First-principles data

- AlGa4BN4Sb2 (Cm, monoclinic): MACE-MPA-0 (machine-learned potential) unit-cell volume 365.7 Å³, number of formula units Z 2, volume per atom 15.24 Å³
- InZnAsSe (R3m, rhombohedral): LAK unit-cell volume (hexagonal axes, 12 atoms) 324.8 Å³
- potassium fluoride (KF) (F-43m, cubic): r2SCAN unit-cell volume 202.6 Å³, number of formula units Z 4, volume per atom 25.32 Å³
- potassium bismuth chromium selenide K3Bi2CrSe6 (C2/m, monoclinic): r2SCAN+rVV10 unit-cell volume (24 atoms) 666.2 Å³
- lithium silver selenide LiAg3Se2 (P21, monoclinic): r2SCAN+rVV10 unit-cell volume (Z = 2) 226.1 Å³
- GeSeS (P42mc): vdW-DF-cx unit-cell volume 140.4 Å³, number of atoms in the cell 6
- intermetallic GdTl3 (Pm-3m, cubic): PBE unit-cell volume 111.0 Å³, number of atoms in the cell 4, volume per atom 27.76 Å³
- pseudobrookite iron(III) titanate: rigid-ion Morse (force field) (remark: not the ground state) unit-cell volume 353.6 Å³, number of formula units Z 4